{"formula": "VFeNiIr", "sg": "Pmmm", "xc": "r2SCAN meta-GGA", "elastic constant (C44) [GPa]": 172, "elastic constant (C55) [GPa]": 188, "elastic constant (C66) [GPa]": 149}
{"formula": "Pt5Ge2", "sg": "C2/c", "xc": "r2SCAN meta-GGA", "elastic constant (C44) [GPa]": 61.5, "elastic constant (C55) [GPa]": 42.8, "elastic constant (C66) [GPa]": 48.8, "elastic constant (C15) [GPa]": 33.3, "elastic constant (C25) [GPa]": 7.6, "elastic constant (C35) [GPa]": 10.6}
{"formula": "Sc3Cu4Si4", "sg": "Immm", "xc": "r2SCAN meta-GGA", "elastic constant (C11) [GPa]": 249, "elastic constant (C12) [GPa]": 78.8, "elastic constant (C13) [GPa]": 60.9, "elastic constant (C22) [GPa]": 229, "elastic constant (C23) [GPa]": 72.3, "elastic constant (C33) [GPa]": 255}
{"formula": "AgIn5Se8", "sg": "P-42m", "xc": "r²SCAN+rVV10", "elastic constant (C11) [GPa]": 49.2, "elastic constant (C12) [GPa]": 34.6, "elastic constant (C13) [GPa]": 25.2, "elastic constant (C33) [GPa]": 41.2, "elastic constant (C44) [GPa]": 19.0, "elastic constant (C66) [GPa]": 29.2}